{"formula": "Na5WO4N", "sg": "Cmc21", "xc": "r2SCAN meta-GGA", "electron density of states mass [m_e]": 2.6, "effective density of conduction states at 300 K [per cm³]": 1e+20, "distance to the next conduction band [eV]": 0.07, "hole mass [m_e]": 14, "hole density of states mass [m_e]": 13, "effective density of valence states at 300 K [per cm³]": 1.2e+21}
{"formula": "CsTl2LaBr6", "sg": "R3", "xc": "r²SCAN+rVV10", "electron density of states mass [m_e]": 28, "effective density of conduction states at 300 K [per cm³]": 3.6e+21, "distance to the next conduction band [eV]": 0.04, "hole mass [m_e]": 1.6, "hole density of states mass [m_e]": 1.4, "effective density of valence states at 300 K [per cm³]": 4.2e+19}
{"formula": "Fe8MnZn3O16", "sg": "P-4m2", "xc": "r²SCAN+U", "electron density of states mass [m_e]": 2.5, "effective density of conduction states at 300 K [per cm³]": 9.9e+19, "distance to the next conduction band of its spin [eV]": 0.04, "hole mass [m_e]": 3.1, "hole density of states mass [m_e]": 9.0, "effective density of valence states at 300 K [per cm³]": 6.8e+20}
{"formula": "ReCuO4", "sg": "I41cd", "xc": "r2SCAN meta-GGA", "electron density of states mass [m_e]": 6.9, "effective density of conduction states at 300 K [per cm³]": 4.5e+20, "distance to the next conduction band [eV]": 0.00, "hole mass [m_e]": 14, "hole density of states mass [m_e]": 14, "effective density of valence states at 300 K [per cm³]": 1.4e+21}